## ZnBe₄S₅ (space group I-4)
r²SCAN, averaged at 300 K, over all directions results
mean hole mass: 0.76 mₑ

## CoSeCl (space group P3m1)
r²SCAN+rVV10 results
hole mass (in the ab plane): 2.8 m_e
hole mass (along c): 4.2 m_e

## ThTa₂O₇ (space group C2/m)
r²SCAN results
bulk over shear modulus: 3.24
longitudinal sound speed: 5.32 km/s
transverse sound speed: 2.49 km/s
mean sound speed: 2.80 km/s
Debye temperature: 359 K
minimum lattice thermal conductivity: 1.1 W/(m K)

## Ba₂MgSeO₆ (space group Fm-3m)
r²SCAN results
elastic constant (C11): 197 GPa
elastic constant (C12): 97.2 GPa
elastic constant (C44): 110 GPa

## Na₂PuF₆ (space group Immm)
r²SCAN+U results
energy above hull: 6 meV/atom
density: 5.49 g/cm³

## Ba₂PdPt₃Ga₄ (space group P-4m2)
r²SCAN results
absorption of a small sphere in water (400 to 700 nm): 26 μm²/μm³
absorption of a small sphere in water (700 to 1350 nm): 5.4 μm²/μm³

## Fd-3m Ge(110) on F-43m BeTe(110)
r²SCAN+rVV10 results
work of separation: 1.61 J/m²
shortest distance across: 2.24 Å
interface dipole: 0.41 eV

## TaAs(001) (I4₁md)/Bi₁₂GeO₂₀(100) (I23) stack
r²SCAN+rVV10 results
shortest distance across: 1.80 Å

## Ba₂PtH₆ (space group Cmce)
r²SCAN results
computed least direct gap with spin-orbit coupling: 2.04 eV

## BaAgAu₂Zn (space group I-4m2)
r²SCAN results
states at Fermi level with spin-orbit coupling: 0.44 per eV per atom

## MgCdTe2 (space group P-4m2)
r²SCAN and r²SCAN+rVV10 results
remark: signs depend on the cell's orientation
electrons' part of the Pockels coefficient (r51): 3.09 pm/V
electrons' part of the Pockels coefficient (r13): 3.05 pm/V

## cubic Laves phase YCo2 (space group Fd-3m), (100) surface, ending in half a plane of Co over Y
r²SCAN results
tensile surface stress averaged over directions: 3.2 N/m